DFT results

r²SCAN+SOC predicts that TaMnFeCo [F-43m, No. 216] has an orbital moment of Ta for a-axis magnetisation of -0.003 μB, an orbital moment of Mn for a-axis magnetisation of 0.010 μB, an orbital moment of Fe for a-axis magnetisation of 0.014 μB and an orbital moment of Co for a-axis magnetisation of 0.051 μB.